When Cu₃Sn in which Pt and Zn respectively replace 3 of 30 Cu and 3 of 10 Sn atoms is calculated with r2SCAN, the (V_compound − V_elements)/V_elements is -7.29 %, the formation enthalpy ΔH_f is -0.0813 eV/atom and the energy above the convex hull of competing phases is 0.055 eV/atom. When rhombohedral Eu₃S₈Si₂ in #167 is calculated with r2SCAN, the energy above the convex hull is 0.0 meV atom⁻¹, the crystal binding energy relative to isolated atoms is 4.62 eV per atom, the density of states at the Fermi energy is 0.85 per eV per atom, the bare linear specific-heat coefficient γ_b is 26.0 mJ/(mol K²) and the ρ is 4.14 g/cm³.